Calculated properties

Q: What does r2SCAN+rVV10 give for Hg2LiCsS3 [Pmm2, No. 25]?
A: The magnetic moment is 0.00 μB/formula unit.

Task: estimate the r2SCAN+rVV10 result for Pb2NaCsSe3 [P-1, No. 2].
Answer: magnetic moment 0.00 μB/formula unit

Task: estimate the r2SCAN+rVV10 result for Al2SbAs [P-4m2, No. 115].
Answer: magnetic moment 0.00 μB/formula unit

Q: What does HSEsol give for TlAuSe2 [Pmmm]?
A: The magnetic moment is 0.00 μB/formula unit.

Task: estimate the PBEsol result for PdCo5 [P-3m1, No. 164].
Answer: magnetic moment 8.68 μB/formula unit

Task: estimate the r²SCAN result for Cu2AgSiF8 [P-1, No. 2].
Answer: magnetic moment 1.00 μB/formula unit

Task: estimate the r²SCAN result for YbNiAl2 [Cmcm] (remark: the magnetic order is undecided).
Answer: magnetic moment 0.00 μB/formula unit

Q: What does r²SCAN give for NiY2S [Cmcm, No. 63]?
A: The magnetic moment is 0.00 μB/formula unit.

Task: estimate the r²SCAN result for Nb6TlTe8 [P-3, No. 147].
Answer: magnetic moment 0.00 μB/formula unit

Q: What does r²SCAN give for Fe2SrOS2 [Pmmn, No. 59]?
A: The magnetic moment is 0.00 μB/formula unit.

Q: What does HSE06 give for TcIrFe2O8 [P2, No. 3]?
A: The magnetic moment is 0.00 μB/formula unit.

Task: estimate the PBE+U result for NbVNaO4 [C2, No. 5] (remark: another spin order may be lower).
Answer: magnetic moment 1.50 μB/formula unit

Q: What does HSE06 give for CrMo2N [P63/mmc, No. 194] (remark: another spin order may be lower)?
A: The magnetic moment is 2.83 μB/formula unit.

Q: What does r2SCAN+rVV10 give for SnGeO4 [I41/amd, No. 141]?
A: The magnetic moment is 0.00 μB/formula unit.

Task: estimate the r²SCAN result for Cu4Tm3Si4 [Immm, No. 71] (remark: 4f moments left out).
Answer: magnetic moment 0.00 μB/formula unit

Task: estimate the PBEsol result for Zr2MoN2 [I4/mmm].
Answer: magnetic moment 0.00 μB/formula unit

Task: estimate the r2SCAN+rVV10 result for mercuric telluride (HgTe) [P3221, No. 154].
Answer: magnetic moment 0.00 μB/formula unit

Task: estimate the AM05 result for TiAl3-type Pd3Ta.
Answer: magnetic moment 0.00 μB/formula unit

Task: estimate the r²SCAN result for B2 nickel titanium [Pm-3m, No. 221].
Answer: magnetic moment 0.00 μB/formula unit

Q: What does r²SCAN give for Tl6ZnCs6Ge6 [R-3, No. 148]?
A: The magnetic moment is 0.00 μB/formula unit.

Task: estimate the PBEsol result for Ga4AuMg [I4/mcm, No. 140].
Answer: magnetic moment 0.00 μB/formula unit

Task: estimate the r²SCAN result for CuGdSTe [R-3m, No. 166] (remark: another spin order may be lower).
Answer: magnetic moment 7.00 μB/formula unit

Task: estimate the PBE result for Al4Zr3C6 [R-3m, No. 166].
Answer: magnetic moment 0.00 μB/formula unit

Task: estimate the HSE06 result for LaPS [Pnma, No. 62].
Answer: magnetic moment 0.00 μB/formula unit